| formula | symmetry | case | method | remark | result |
|---|---|---|---|---|---|
| CaZrSi2O7 | C2 | Al on Si's site | r²SCAN with HSE06 band edges | - | 300 K emission peak width (FWHM) for capture of a CBM electron by the 0 charge state 0.71 eV |
| ilmenite-type ZnSnO3 | R-3 | Zn on Sn's site | r²SCAN with HSE06 band edges | - | luminescence band width at 300 K for capture of a hole by the defect with charge -2 0.38 eV |
| Ra2In2O5 | Ima2 | N on O's site, site 4b at 0.25 0.65 0.34 | r²SCAN with HSE06 band edges | - | luminescence band width at 300 K for capture of a hole by the defect with charge -1 0.49 eV |
| ZnCdS$_{2}$ | P$\bar{4}$m2, #115 | S self-interstitial | r²SCAN with HSE06 band edges | - | 300 K emission peak width (FWHM) for capture of a CBM electron by the +1 charge state 0.37 eV |
| Zn$_{2}$HgMgSe$_{4}$ | I$\bar{4}$2m, #121 | Zn vacancy | r²SCAN+rVV10 with HSE06 band edges | further charges may be stable | 300 K emission peak width (FWHM) for capture of a CBM electron by the -1 charge state 0.37 eV |
| melilite-type MgBa$_{2}$Ge$_{2}$O$_{7}$ | - | N-for-O substitution, Wyckoff 2c, x = 0, y = 0.5, z = 0.84 | r²SCAN with HSE06 band edges | - | 300 K emission peak width (FWHM) for capture of a CBM electron by the 0 charge state 0.67 eV |
| SnTe$_{3}$O$_{8}$ | Ia$\bar{3}$, #206 | antisite Sn on the Te sublattice | r²SCAN with HSE06 band edges | further charges may be stable | luminescence band width at 300 K for capture of a hole by the defect with charge -1 0.63 eV |
| Zn$_{3}$CdSe$_{4}$ | Amm2, #38 | antisite Se on the Cd sublattice | r²SCAN+rVV10 with HSE06 band edges | further charges may be stable | 300 K emission peak width (FWHM) for capture of a CBM electron by the +1 charge state 0.41 eV |